Simulation summary

| Crystal | Space group | Method | Unit cell volume [Å³] | Number of atoms in the cell | Volume per atom [Å³] |
|---|---|---|---|---|---|
| CrN (chromium(III) nitride) | #139 | DFT-PBEsol | 33.88 | 4 | 8.471 |